DFT results

With r2SCAN+U, we obtain for SrMoO3 in C2/m a formation energy relative to the convex hull of 9 meV/atom and a mass density of 5.99 g/cm3. Experiment gives SrMoO3 (cubic perovskite, Pm-3m) a density of 6.127 g/cm³ (theoretical density).
With r2SCAN+U, we obtain for MgFeSnF6 in C2 a formation energy relative to the convex hull of 69 meV/atom, a mass density of 4.08 g/cm3 and a formation energy with SOC of -2.862 eV/atom.
With r2SCAN, we obtain for NaAgPdCl6 in P42nm a formation energy relative to the convex hull of 31 meV/atom, an energy of cohesion of 2.67 eV/atom and a mass density of 3.49 g/cm3.
With r2SCAN+rVV10, we obtain for PS in P21/c a formation energy relative to the convex hull of 0.0 meV/atom, an energy of cohesion of 3.49 eV/atom and a mass density of 2.18 g/cm3. Experiment gives PS (α, C2/c) a density of 2.26 g/cm³.
With r2SCAN+rVV10, we obtain for Mg2SiTe4 in I-42m a formation energy relative to the convex hull of 42 meV/atom, an energy of cohesion of 3.22 eV/atom, a mass density of 4.11 g/cm3 and a formation energy with SOC of -0.579 eV/atom.
With r2SCAN+U, we obtain for SrIn2CrF8 in P-1 a formation energy relative to the convex hull of 79 meV/atom and a mass density of 4.79 g/cm3.
With r2SCAN+U, we obtain for BaMgNiF7 in P21/c a formation energy relative to the convex hull of 26 meV/atom and a mass density of 4.66 g/cm3.
Calculations on ZnIrTeO6 in P-31c with r2SCAN yield a formation energy relative to the convex hull of 80 meV/atom, an energy of cohesion of 4.17 eV/atom, a mass density of 7.86 g/cm3 and a formation energy with SOC of -1.077 eV/atom.
Calculations on CsKSiO3 in P-1 with r2SCAN yield a formation energy relative to the convex hull of 28 meV/atom, an energy of cohesion of 4.94 eV/atom and a mass density of 3.66 g/cm3.
Calculations on Rb8CmO6 in P-1 with r2SCAN+rVV10 yield a formation energy relative to the convex hull of 66 meV/atom, an energy of cohesion of 3.38 eV/atom, a mass density of 5.18 g/cm3, a total magnetic moment of 6 μB per formula unit and a formation energy with SOC of -1.527 eV/atom.
With r2SCAN, we obtain for HgPdTeO6 in P-31c a formation energy relative to the convex hull of 0.0 meV/atom, an energy of cohesion of 3.39 eV/atom, a mass density of 7.63 g/cm3 and a formation energy with SOC of -0.729 eV/atom.
Calculations on Bi2O2S in P-3m1 with r2SCAN yield a formation energy relative to the convex hull of 40 meV/atom, an energy of cohesion of 3.64 eV/atom, a mass density of 8.66 g/cm3 and a formation energy with SOC of -0.821 eV/atom.
Calculations on C9H15N9OZn in Cc with r2SCAN+rVV10 yield a formation energy relative to the convex hull of 192 meV/atom, an energy of cohesion of 4.47 eV/atom and a mass density of 1.69 g/cm3.
With r2SCAN, we obtain for Gd3(SeO3)4F in P63mc a formation energy relative to the convex hull of 0.0 meV/atom, an energy of cohesion of 5.03 eV/atom and a mass density of 5.06 g/cm3.
Calculations on C14H13AgN2O10 in P-1 with r2SCAN+rVV10 yield a formation energy relative to the convex hull of 177 meV/atom, an energy of cohesion of 5.04 eV/atom and a mass density of 2.09 g/cm3.
Calculations on RbAgH2 in I-42d with r2SCAN yield a formation energy relative to the convex hull of 15 meV/atom, an energy of cohesion of 2.19 eV/atom and a mass density of 4.64 g/cm3.
With r2SCAN, we obtain for Li6NBr3 in Ibca a formation energy relative to the convex hull of 8 meV/atom, an energy of cohesion of 3.06 eV/atom and a mass density of 2.65 g/cm3.
Calculations on GaCmTeO6 in P-31c with r2SCAN yield a formation energy relative to the convex hull of 0.0 meV/atom, an energy of cohesion of 5.04 eV/atom, a mass density of 7.74 g/cm3, a total magnetic moment of 0.00 μB per formula unit and a formation energy with SOC of -2.137 eV/atom.
With r2SCAN+U, we obtain for betaII-Li2MnSiO4 a formation energy relative to the convex hull of 0.0 meV/atom and a mass density of 3.19 g/cm3.
Calculations on Li8Ta2O9 in P-1 with r2SCAN yield a formation energy relative to the convex hull of 0.0 meV/atom, an energy of cohesion of 5.46 eV/atom, a mass density of 5.18 g/cm3 and a formation energy with SOC of -2.615 eV/atom.
With r2SCAN, we obtain for Bi6HgO4(AsO4)4 in P-1 a formation energy relative to the convex hull of 0.0 meV/atom, an energy of cohesion of 4.02 eV/atom, a mass density of 7.67 g/cm3 and a formation energy with SOC of -1.266 eV/atom.
With r2SCAN+U+rVV10, we obtain for TlMnAcBr6 in P-31c a formation energy relative to the convex hull of 105 meV/atom, a mass density of 4.92 g/cm3 and a formation energy with SOC of -1.579 eV/atom.
Calculations on RbTaWO6 in Imma with r2SCAN yield a formation energy relative to the convex hull of 10 meV/atom, an energy of cohesion of 6.44 eV/atom, a mass density of 6.53 g/cm3 and a formation energy with SOC of -2.687 eV/atom.
With r2SCAN, we obtain for OsSbS in P21/c a formation energy relative to the convex hull of 0.0 meV/atom, an energy of cohesion of 4.87 eV/atom, a mass density of 10.21 g/cm3 and a formation energy with SOC of -0.320 eV/atom. Measurements on it find a density of 10.35 g/cm³ (arsenopyrite type, 298 K, X-ray density).